First-principles data

NaLiZnS2 [P3m1] was studied in PBEsol, where its unit cell volume (5 atoms) equals 89.62 Å³ and its volume per atom equals 17.92 Å³.
Within PBEsol, In₃AlSb₄ [#121] is found to have a unit cell volume of 531.1 Å³ and a number of formula units Z of 2.
EuNb₂V₂ [#14] was studied in r2SCAN, where its unit cell volume equals 1704 Å³, its number of atoms in the cell equals 80 and its volume per atom equals 21.30 Å³.
BaBiF₅ [#15] was studied in r2SCAN+rVV10, where its unit cell volume (Z = 4) equals 436.0 Å³.
Within r2SCAN+U, Tl2NiMnO6 [P21/m] is found to have a unit cell volume of 220.2 Å³, a number of formula units Z of 2 and a volume per atom of 11.01 Å³.
Pb₃SnSeTe₂S [#5] was studied in r2SCAN, where its unit cell volume equals 1007 Å³ and its number of atoms in the cell equals 32.
Within r2SCAN+D3(BJ)-ATM, MgZn3Hg2O6 [Pm] is found to have a unit cell volume of 142.4 Å³ and a number of formula units Z of 1.
Within vdW-DF-C09, Co₂GaGe₂ [#164] is found to have a unit cell volume of 68.43 Å³ and a number of atoms in the cell of 5.